monoclinic Cs₄PtSn₉ in No. 13 by r2SCAN+rVV10 => theoretical band gap E_g 1.47 eV
monoclinic Rb₂TiW₃O₁₂ in No. 5 by HSE06 => theoretical lowest direct bandgap 4.34 eV, theoretical band-gap energy (incl. SOC) 4.23 eV, theoretical smallest direct gap including spin–orbit coupling (SOC) 4.31 eV
cubic La₄CuAl₃O₁₂ in No. 229 by r2SCAN => shear modulus μ 134 GPa, tensile modulus 330 GPa, Poisson's ratio (μ) 0.23, density 6.72 g cm⁻³, bulk modulus 206 GPa, universal anisotropy 0.06
cubic ZrZn₆ in No. 225 by PBEsol => frequency of the lowest Γ-point optical mode (negative values denote imaginary frequencies) 70.75 cm^-1, total EPC strength λ 1.464, electronic mean free path ℓ at 300 K 1.871 nm
α-Bi₂O₃ in No. 14 by r2SCAN => static relative permittivity 31.9 [measured: static permittivity 18.2 (298 K, at 2 MHz)]
trigonal Sr₃Ni₂Cu₂P₄ in No. 164 by r2SCAN => Sr 4d PDOS at E_F (states/eV/Sr atom) 0.22, Ni 3d PDOS at E_F (states/eV/Ni atom) 0.56, Cu 3d PDOS at E_F (states/eV/Cu atom) 0.12, P 3p PDOS at E_F (states/eV/P atom) 0.32
tetragonal Ta₄MnGe in No. 124 by r2SCAN => mean Ta Bader volume 16.8 Å3, mean Mn Bader volume 14.4 Å3, mean Ge Bader volume 18.0 Å3
PtPdCu₂, (110)-oriented film, about 8 Å thick, with Mg for the outermost Cu by HSE06 => theoretical band gap E_g 0.00 eV